Simulation summary

AuNa$_{2}$Sb in Cmcm, substitutional chromium on the sodium site (CrNa), in the growth that favours it most by r2SCAN+rVV10 with HSE06 band edges -> energy of defect formation with the Fermi level at the gap centre 1.18 eV
NdPdAs in P63/mmc by r2SCAN -> formation energy per atom -1.32 eV per atom
Mo$_{2}$WNb in Fm$\bar{3}$m by r2SCAN -> unscreened Drude plasma energy 7.52 eV, ħω of the lowest plasmon 10.95 eV, localised surface plasmon Q factor (−ε$_{1}$/ε$_{2}$) for 633 nm light 0.14, total solar absorptance of an opaque surface 35 %, visible light transmission (VLT) through a 10 nm film 19 %, average interband ε₂ between 800 and 2500 nm 35
GaCaN in P4/nmm, holes by r2SCAN with spin–orbit coupling (remark: The undoped crystal's own electrons and holes change the coefficient by 10 μV/K or more up to 10²¹ per cm³ at 300 K, up to 10²¹ at 600 K and up to 10²¹ at 900 K, and the second set's often at heavier doping and lower temperature too. Those values, of which some even have their sign reversed, hang on the overlap, and on giving electrons and holes the same relaxation time. r2SCAN can close a real gap. HSE06 gives these bands no gap) -> thermopower at 300 K for a doping level of 1e+18 cm⁻³ -6 μV K⁻¹, thermopower at 300 K for a doping level of 1e+19 cm⁻³ -6 μV K⁻¹, thermopower at 300 K for a doping level of 1e+20 cm⁻³ -6 μV K⁻¹, thermopower at 300 K for a doping level of 1e+21 cm⁻³ -6 μV K⁻¹
SrPt3P in P4mm by r2SCAN -> V$_{zz}$ at the Sr nucleus 1.17 ×10²¹ V/m², η$_{Q}$(Sr) 0.00, magnitude of e²qQ/h at the Sr site 8.65 MHz, highest zero-field quadrupole resonance frequency of the Sr nuclei 1.44 MHz, V$_{zz}$ at the P nucleus -1.08 ×10²¹ V/m², η$_{Q}$(P) 0.00
Mo$_{2}$VTi$_{2}$ in R$\bar{3}$m by r2SCAN (remark: metallic, and in good metals electrons carry most of the heat) -> electron thermal conductivity k$_{e}$ at 300 K (WF law) 13 W/m·K, Pugh's ductility index (B/G) 3.48, longitudinal acoustic velocity 5.68 km/s, sound velocity v$_{T}$ (shear mode) 2.59 km/s, average acoustic velocity 2.92 km/s, θ$_{D}$ 349 K, minimal lattice thermal conductivity (k$_{min}$) 0.98 W/m·K
PtAl3 in P-3m1 by r2SCAN (remark: doubtful) -> Drude plasma frequency for light polarized along c 6.070 eV
Bi$_{2}$SrK$_{7}$B$_{15}$O$_{30}$ in R32 by r2SCAN -> in-plane electron effective mass m*$_{ab}$ 0.89 m₀, electron effective mass along the c axis 0.84 m₀
ScHf2Rh3 in P4/mmm by r2SCAN -> density 11.5 g/cc
Cs6HgBr5 in C2/m by r2SCAN+rVV10 shifted to the HSE06 gap -> calculated absorption edge offset above E$_{g}$ 0.03 eV, photon energy hν at the 10 per micron onset of direct absorption 5.02 eV, absorption coefficient at 589 nm from direct transitions 4.0 per μm, ideal PCE at 0.5 μm absorber thickness (direct transitions only) 16.9 %
Mo$_{5}$Ta$_{2}$Ti in I4/mmm, -0.8% uniaxial strain along [110] by r2SCAN -> mean lateral strain ε$_{lat}$ 0.316 %
TiZr$_{4}$Pb$_{5}$O$_{15}$ in Cm, oxygen-site vacancy (VO), site 4b at 0.16 0.24 0.12, in the growth that favours it most by r2SCAN with HSE06 band edges (remark: further charges may be stable) -> energy of defect formation with the Fermi level at the gap centre 0.87 eV